DFT results

Formula & Space group & System & Theory & Lattice thermal conductivity in 100 nm grains [W/(m K)] & Isochoric heat capacity [MJ/(m³ K)] \\
\hline
RbAu(SeO4)2 & #12 & at 300 kelvin & r²SCAN & 1.1 & 1.96 \\